DFT results

GeV2O7 (#14) | r²SCAN+rVV10 | cell volume V 242.4 Å³ | number of atoms in the cell 20
skutterudite EuOs4Sb12 | DFT (PBE) | volume of the unit cell 839.3 Å³ | number of formula units Z 2
K5CuO2Te (P4/mmm) | r2SCAN meta-GGA | unit cell volume (9 atoms) 258.9 Å³ | volume per atom 28.77 Å³
titanium tungsten nitride (TiW3N4) (#187) | r²SCAN-L | unit cell volume (8 atoms) 81.02 Å³